{"compound": "Si2Se", "space_group": "Cmcm", "method": "r²SCAN", "magnetic moment per formula unit [μB]": 0.00}
{"compound": "perovskite CoKF3", "space_group": "#221", "method": "r2SCAN+D3", "remark": "in its own antiferromagnetic order", "magnetic moment [μB/formula unit]": 0.00}
{"compound": "PaLi3Se4", "space_group": "#13", "method": "r²SCAN", "net magnetic moment per formula unit [μB]": 0.00}
{"compound": "CrZr5N6", "space_group": "#12", "method": "HSE", "remark": "not the ground state", "net magnetic moment per formula unit [μB]": 2.84}
{"compound": "CrCuBr5", "space_group": "#12", "method": "r2SCAN+rVV10", "net magnetic moment [μB/formula unit]": 0.00}
{"compound": "CrHf4C2N3", "space_group": "#107", "method": "HSE", "remark": "not the ground state", "net magnetic moment per formula unit [μB]": 2.76}
{"compound": "CdP2", "space_group": "#33", "method": "r²SCAN", "magnetic moment per formula unit [μB]": 0.00}
{"compound": "YFeO3", "space_group": "P63/mmc", "method": "r²SCAN", "magnetic moment per formula unit [μB]": 0.00}
{"compound": "ilmenite-type TiMnO3", "method": "PBEsol+U", "magnetic moment per formula unit [μB]": 0.00}
{"compound": "Fr2O", "space_group": "R-3m", "method": "r2SCAN+rVV10", "total magnetic moment [μB/formula unit]": 0.00}
{"compound": "CuGeAsS", "space_group": "#31", "method": "r²SCAN", "magnetic moment [μB per formula unit]": 0.00}
{"compound": "AlP", "space_group": "#185", "method": "r²SCAN", "net moment [μB/formula unit]": 0.00}
{"compound": "RbOsF6", "space_group": "R-3m", "method": "r2SCAN+SOC", "remark": "other calculations of this phase find no net moment", "magnetic moment per formula unit [μB]": 2.92}
{"compound": "RuTiO4", "space_group": "#31", "method": "r2SCAN+U", "magnetic moment [μB per formula unit]": 0.00}
{"compound": "CrB-type AlHf", "method": "BEEF-vdW", "net moment [μB per formula unit]": 0.00}
{"compound": "USbSe", "space_group": "P4/nmm", "method": "r2SCAN+rVV10", "remark": "the magnetic order is undecided", "total magnetic moment per formula unit [μB]": 2.8}